Computed values

potassium silver calcium bromide (K₂AgCaBr₅) (space group Cmc2₁, #36) was studied in r²SCAN+rVV10, where its electron DOS effective mass equals 0.37 m₀, its N_c at 300 K equals 5.6e+18 cm⁻³, its energy distance from the lowest conduction band to the next equals 0.64 eV, its hole effective mass m_h* equals 2.2 m₀, its hole density-of-states effective mass equals 3.0 m₀ and its effective valence band density of states (300 K) equals 1.3e+20 cm⁻³. Within r2SCAN, strontium plutonium nitride (SrPuN₂) (space group R3̄m, #166) is found to have an electron DOS effective mass of 0.95 m₀, a N_c at 300 K of 2.3e+19 cm⁻³, an energy offset of the next same-spin conduction band of 0.23 eV, an absolute energy difference between the majority- and minority-spin conduction band edges of 0.44 eV, a hole effective mass m_h* of 1.1 m₀ and a hole density-of-states effective mass of 1.9 m₀. CuGa₂AsTe₂ (space group I4̄m2, #119) was studied in r²SCAN+rVV10, where its rms vibrational amplitude of copper along a single axis at T = 0 K equals 0.050 Å, its rms vibrational amplitude of gallium along a single axis at T = 0 K equals 0.044 Å, its rms vibrational amplitude of arsenic along a single axis at T = 0 K equals 0.041 Å and its rms vibrational amplitude of tellurium along a single axis at T = 0 K equals 0.038 Å. strontium palladium indium germanide (Sr₂Pd₃InGe₄) (space group P4̄m2, #115) was studied in r2SCAN, where its reflectance at a wavelength of 450 nm equals 40 %, its reflectance at a wavelength of 550 nm equals 52 %, its reflectance at a wavelength of 633 nm equals 56 % and its reflectance at a wavelength of 650 nm equals 56 %. lanthanum yttrium tantalum oxide (LaYTa₂O₈) (space group P2, #3) (shear strain of +1.2% between the [010] and [001] directions) was studied in HSE06, where its mean nearest-neighbour (NN) spacing equals 1.987 Å, its shortest center-to-vertex distance in the Y coordination polyhedron equals 2.283 Å and its longest Y–X distance (X = first-shell neighbor) equals 2.692 Å. lutetium copper oxide (LuCuO₂) (space group R3̄m, #166) (at T = 300 K) was studied in r2SCAN, where its frequency at 50% cumulative lattice thermal conductivity for 100 nm grains equals 67 1/cm and its frequency at 90% cumulative lattice thermal conductivity for 100 nm grains equals 172 1/cm. Within TASK, a neutral Mo vacancy (next to 7 Nb and 1 Ti) in TiNb5Mo6 (space group Immm) (24-atom cell) is found to have a DOS within ~0.4 eV of E_F of 0.869 states/eV per atom. magnesium zinc oxide (Mg₂ZnO₃) (space group P3̄m1, #164) was studied in r2SCAN, where its volumetric mass density equals 4.77 g cm⁻³, its energy relative to the most stable decomposition products equals 33 meV atom⁻¹ and its cohesive energy E_c equals 4.73 eV per atom. Within r2SCAN, intermetallic Pt₉In₂Ga (space group P4/mmm, #123) (remark: metallic, and in good metals electrons carry most of the heat) is found to have a Pugh ratio (K/G) of 3.22, a longitudinal acoustic velocity of 4.20 km s⁻¹, a transverse sound velocity of 1.97 km s⁻¹, an average sound velocity of 2.22 km s⁻¹, a Debye temperature θ_D of 263 K and a minimum lattice contribution to the thermal conductivity of 0.72 W m⁻¹ K⁻¹. tetragonal FeF₂(101) on a tetragonal MgF₂(101) substrate was studied in r²SCAN+rVV10, where its separation work equals 1.72 J m⁻², its shortest interfacial contact distance equals 1.99 Å and its interface dipole Δ equals 0.0660 eV. Tl3BO3 (space group P63/m) (at 300 K) was studied in r2SCAN, where its phonon frequency below which 50% of the heat is carried equals 28 1/cm. Within r²SCAN+U, Ca4Mn2O7 (space group Cmce) is found to have an RMS atomic displacement (O, a axis, 298 K) of 0.079 Å, an rms displacement u_rms of O along [010] at T = 298 K of 0.099 Å and an O c-axis RMS displacement at 298 K of 0.093 Å. Within r2SCAN, PtAu2Zn3 (space group P4/mmm) is found to have a density of states at the Fermi energy including spin-orbit interaction of 0.31 per eV per atom. Within r2SCAN, yttrium hafnium oxide (Y₂HfO₅) (space group Pnma, #62) (at T = 300 K) is found to have a cubic force at classical thermal amplitudes (% of harmonic) of 14, a four-phonon percentage of the total scattering rate of heat-carrying phonons of 3 and a wave-like tunneling share of κ_L in percent of 9. Ir2PtGe4 (space group C2/m) was studied in r2SCAN, where its second-order elastic constant C44 equals 66.9 GPa, its second-order elastic constant C55 equals 69.1 GPa, its second-order elastic constant C66 equals 61.7 GPa, its second-order elastic constant C15 equals -17.4 GPa, its second-order elastic constant C25 equals -12.0 GPa and its second-order elastic constant C35 equals 26.0 GPa. intermetallic VCu₃Au₄ (space group Pmma, #51) was studied in r2SCAN, where its absolute local spin moment on V including SOC equals 2.22 μ_B. Within r2SCAN, intermetallic La₂Pt₃Hg₃ (space group Amm2, #38) (ε_biax = -2.4% in the (001) plane, all other strains zero) is found to have a mean nearest-neighbour (NN) spacing of 2.858 Å, a shortest center-to-vertex distance in the Pt coordination polyhedron of 2.783 Å and a longest Pt–X distance (X = first-shell neighbor) of 3.109 Å. Ac2CuGaO6 (space group P4/mmm) was studied in r2SCAN, where its energy above the ground-state hull equals 8 meV atom⁻¹, its cohesive energy E_c equals 5.69 eV per atom, its volumetric mass density equals 9.34 g cm⁻³ and its formation energy per atom including spin-orbit coupling equals -2.606 eV per atom. Within r2SCAN, intermetallic La₆Cu₂Zn (space group Immm, #71) is found to have an occupation n_3d per Zn atom of 9.9 and a centroid of the occupied Zn 3d PDOS (E_F = 0) of -7.05 eV. Within r2SCAN, Pu₃As₂N₂ (space group C2/m, #12) is found to have an E_form of -1.3 eV per atom. Within optB86b-vdW, molybdenum chloride (MoCl₆) (space group P3̄1m, #162) (P = 2 GPa) is found to have a wavenumber of the lowest-lying optical phonon at the Brillouin zone centre (negative if imaginary) of 96.01 1/cm. Sr₃P₃N₇ (space group P2/c, #13) was studied in r2SCAN, where its volume per atom equals 14 A^3/atom. Experiment gives SbSI (Pnma) a density of 5.33 g/cm³ (308 K, X-ray). Experiment gives SbSI (phase not stated) a formation enthalpy of -25.4 kcal/mol (vapour pressure measurement). paraelectric SbSI was studied in r²SCAN+rVV10, where its energy above the ground-state hull equals 0.0 meV atom⁻¹, its cohesive energy E_c equals 2.82 eV per atom, its volumetric mass density equals 5.17 g cm⁻³ and its formation energy per atom including spin-orbit coupling equals -0.366 eV per atom. lithium nickel actinium fluoride (LiNiAcF₆) (space group P312, #149) was studied in r²SCAN+U shifted to the HSE06 gap, where its ordinary index n_o at 589 nm (E ⊥ c) equals 1.51 and its refractive index n_c at 589 nm equals 1.52.